1. Ag$_{2}$HgGeTe$_{3}$Se [Cm, No. 8]: HSE06+SOC undoped conductivity over relaxation time (300 K) 0.00044 ×10¹⁸ per Ω m s, undoped conductivity over relaxation time (600 K) 0.052 ×10¹⁸ per Ω m s, undoped conductivity over relaxation time (900 K) 0.37 ×10¹⁸ per Ω m s
2. Mg$_{3}$Pt$_{4}$Al [P4/mmm, No. 123]: r2SCAN states at the Fermi level 0.27 per eV per atom
3. Ni4Pt2O9 [P-3c1]: r2SCAN+U nearest neighbours (Ni–O) 1.98 Å, nearest neighbours (Pt–O) 1.99 Å
4. Zn2InGa3O8 [R-3m]: HSE06 calculated band gap 3.8 eV
5. MgFeRh4Al2 [P4/mmm]: N12 density of states within about 0.2 eV of the Fermi level 0.230 states/eV per atom, spin polarisation near the Fermi level 3.29 %, largest spin moment on one atom 3.012 μB
6. CaTaB$_{4}$ [P6/mmm, No. 191]: r2SCAN calculated band gap with spin-orbit coupling 0.00 eV
7. ordered In$_{0.2}$Ga$_{0.2}$Al$_{0.6}$N [R3m, No. 160], under biaxial strain of +1.5% in the (0001) plane: HSE06 calculated smallest direct gap 2.489 eV
8. LiMgAlF$_{6}$ [P321, No. 150]: r2SCAN (remark: signs depend on the cell's orientation) second-harmonic coefficient (d11) 0.01 pm/V
9. Na$_{2}$HfO$_{3}$ [C2/m, No. 12]: HSE06 calculated band gap 6.5 eV
10. CuMn$_{2}$Se$_{2}$S$_{2}$ [F-43m, No. 216]: r2SCAN (remark: metallic, and in good metals electrons carry most of the heat) bulk over shear modulus 2.70, longitudinal sound speed 4.84 km/s, transverse sound speed 2.41 km/s, mean sound speed 2.71 km/s, Debye temperature 303 K, minimum lattice thermal conductivity 0.76 W/(m K)
11. chalcopyrite ZnSiAs2 [I-42d], neutral Zn vacancy: r2SCAN+rVV10 change of the net moment by a vacancy 0.00 μB
12. NiCr$_{2}$TiO$_{6}$ [R3, No. 146]: HSE06 calculated band gap 3.8 eV
13. Sc$_{2}$IrGa [P4/mmm, No. 123]: r2SCAN interband ε2 (3 eV) 13, interband ε2 (5 eV) 12
14. MgF$_{2}$(101) (P4$_{2}$/mnm) deposited on MoS$_{2}$(0001) (P6$_{3}$/mmc): r2SCAN+rVV10 work of separation 0.284 J/m², shortest distance across 3.00 Å, interface dipole 0.190 eV
15. Cs$_{2}$PdSe$_{2}$ [Immm, No. 71], with the lattice vectors of Cs$_{2}$PdS$_{2}$: r2SCAN mean distance to the nearest neighbour 2.886 Å, mean distance from the Se site to its 2 nearest neighbours 2.471 Å
16. Ca$_{2}$IrAl [R3m, No. 160]: r2SCAN+rVV10 nearest neighbours (Ir–Al) 2.43 Å, nearest neighbours (Ca–Ir) 3.11 Å, nearest neighbours (Ca–Al) 3.12 Å
17. SrO(100) (Fm-3m)/Sc$_{2}$S$_{3}$(001) (Fddd) interface: r2SCAN+rVV10 with HSE06 band edges valence offset (film less substrate) -1.07 eV, conduction offset (film less substrate) 1.77 eV
18. VAlGe [P3212]: r2SCAN log moment slope with log volume 5.33, hydrostatic bulk modulus 118 GPa
19. SrIr$_{2}$Sb$_{2}$ [P2$_{1}$/m, No. 11]: r2SCAN states at the Fermi level per eV per atom of its element (Sr 4d) 0.33, states at the Fermi level per eV per atom of its element (Ir 5d) 0.61, states at the Fermi level per eV per atom of its element (Sb 5s) 0.034, states at the Fermi level per eV per atom of its element (Sb 5p) 0.32
20. LiPd [P-6m2, No. 187]: r2SCAN resistivity times mean free path along worst axis 34.5 ×10⁻¹⁶ Ω m²
21. Sr$_{2}$Ag$_{3}$InGe$_{4}$ [P-4m2, No. 115]: r2SCAN volume 22 Å³ per atom
22. LaAg2Al5 [Immm]: r2SCAN mean Bader basin volume (La) 23.6 Å³, mean Bader basin volume (Ag) 28.9 Å³, mean Bader basin volume (Al) 15.0 Å³
23. BaIn2GaSn [Imm2]: r2SCAN elastic constant (C11) 57.9 GPa, elastic constant (C12) 45.6 GPa, elastic constant (C13) 22.2 GPa, elastic constant (C22) 49.8 GPa, elastic constant (C23) 32.4 GPa, elastic constant (C33) 72.6 GPa
24. TiAl(110) (P4/mmm) deposited on LaBr$_{3}$(10-11) (P6$_{3}$/m): r2SCAN+rVV10 shortest distance across 2.55 Å, interface dipole -0.16 eV